When CaSbS2I (C2/m) is calculated with r2SCAN+rVV10, the energy above the convex hull is 25 meV per atom, the atomisation energy per atom is 3.72 eV/atom, the crystallographic density Dx is 4.14 g/cm³ and the DFT+SOC formation energy is -1.186 eV/atom.

When MgMnV(PO4)2F2 (P1) is calculated with r2SCAN+U, the energy above the convex hull is 61 meV per atom and the crystallographic density Dx is 3.26 g/cm³.

We ran r2SCAN on RbHClF (Ima2) and found that its energy above the convex hull is 11 meV per atom, its atomisation energy per atom is 3.26 eV/atom and its crystallographic density Dx is 2.69 g/cm³.

We ran r2SCAN+U on KNa2PuI6 (R3) and found that its energy above the convex hull is 19 meV per atom and its crystallographic density Dx is 4.23 g/cm³.

When CsZnNpS3 (Cmcm) is calculated with r2SCAN+rVV10, the energy above the convex hull is 3 meV per atom, the atomisation energy per atom is 4.38 eV/atom, the crystallographic density Dx is 5.26 g/cm³ and the DFT+SOC formation energy is -1.548 eV/atom.

We ran r2SCAN on CaZnF4 (P21/c) and found that its energy above the convex hull is 40 meV per atom, its atomisation energy per atom is 4.56 eV/atom and its crystallographic density Dx is 4.06 g/cm³.

When AgSn3Cl7 (P21) is calculated with r2SCAN+rVV10, the energy above the convex hull is 45 meV per atom, the atomisation energy per atom is 3.14 eV/atom, the crystallographic density Dx is 3.82 g/cm³ and the DFT+SOC formation energy is -1.066 eV/atom.

We ran r2SCAN+rVV10 on C4H8AgNO3S2 (P21/c) and found that its energy above the convex hull is 391 meV per atom, its atomisation energy per atom is 4.00 eV/atom and its crystallographic density Dx is 2.33 g/cm³.

When C17H14O3S (P-1) is calculated with r2SCAN+rVV10, the energy above the convex hull is 199 meV per atom, the atomisation energy per atom is 5.16 eV/atom and the crystallographic density Dx is 1.44 g/cm³.

We ran r2SCAN+rVV10 on Rb2AuInI6 (P1) and found that its energy above the convex hull is 47 meV per atom, its atomisation energy per atom is 2.61 eV/atom, its crystallographic density Dx is 4.73 g/cm³ and its DFT+SOC formation energy is -0.905 eV/atom.

We ran r2SCAN+rVV10 on Hg3(SO4)2(OH)2·H2O (C2/c) and found that its energy above the convex hull is 0.0 meV per atom, its atomisation energy per atom is 3.55 eV/atom, its crystallographic density Dx is 6.30 g/cm³ and its DFT+SOC formation energy is -1.094 eV/atom. In the lab, Hg(OH)2(HgSO4)2(H2O) (monoclinic) shows a density of 6.17 g/cm³ (from X-ray cell).

When Rb2YUTe4 (P2/m) is calculated with r2SCAN+rVV10, the energy above the convex hull is 3 meV per atom, the atomisation energy per atom is 4.20 eV/atom, the crystallographic density Dx is 5.51 g/cm³ and the DFT+SOC formation energy is -1.428 eV/atom.

When La2NH3 (C2/m) is calculated with r2SCAN, the energy above the convex hull is 0.0 meV per atom, the atomisation energy per atom is 4.28 eV/atom and the crystallographic density Dx is 5.03 g/cm³.

When K2LiPaTe4 (P2/m) is calculated with r2SCAN+rVV10, the energy above the convex hull is 31 meV per atom, the atomisation energy per atom is 3.70 eV/atom, the crystallographic density Dx is 5.01 g/cm³ and the DFT+SOC formation energy is -1.169 eV/atom.

When C16H10CdN6S2 (P-1) is calculated with r2SCAN+rVV10, the energy above the convex hull is 286 meV per atom, the atomisation energy per atom is 5.14 eV/atom and the crystallographic density Dx is 2.00 g/cm³.

When Na3AlS3 (P21/c) is calculated with r2SCAN, the energy above the convex hull is 0.0 meV per atom, the atomisation energy per atom is 3.64 eV/atom and the crystallographic density Dx is 2.05 g/cm³.